First-principles data

CeCr4Am3O12 [Pm, No. 6] by r²SCAN+U -> NN Cr–O separation 1.97 Å, NN Am–O separation 2.35 Å, NN Ce–O separation 2.37 Å